{"formula": "MoxMn1−xTe2 (x = 0.95)", "sg": "#194", "case": "randomly mixed alloy", "xc": "r2SCAN+rVV10", "ΔH_mix [meV atom⁻¹]": 17.8, "interaction parameter of mixing Ω_mix [eV per shared site]": 1.127, "D_calc [g/cm^3]": 7.51, "excess volume over the linear Vegard interpolation between end members [%]": -0.3}
{"formula": "LaxY1−xVO3 (x = 0.125)", "sg": "#62", "case": "randomly mixed alloy", "xc": "r2SCAN+U", "ΔH_mix [meV atom⁻¹]": 8.4, "interaction parameter of mixing Ω_mix [eV per shared site]": 0.384, "total spin moment per atom [μB/atom]": 0.40, "D_calc [g/cm^3]": 5.64, "excess volume over the linear Vegard interpolation between end members [%]": 0.2}
{"formula": "V0.75Mn0.25O2", "sg": "Pmma", "case": "random alloy", "xc": "r2SCAN+U", "ΔH_mix [meV atom⁻¹]": -5.6, "interaction parameter of mixing Ω_mix [eV per shared site]": -0.090, "total spin moment per atom [μB/atom]": 0.25, "D_calc [g/cm^3]": 4.79, "excess volume over the linear Vegard interpolation between end members [%]": -0.1}
{"formula": "GaxV1−xN (x = 0.938)", "sg": "#186", "case": "randomly mixed alloy", "xc": "DFT-r2SCAN", "ΔH_mix [meV atom⁻¹]": 34.1, "interaction parameter of mixing Ω_mix [eV per shared site]": 1.163, "D_calc [g/cm^3]": 6.00, "excess volume over the linear Vegard interpolation between end members [%]": 1.1}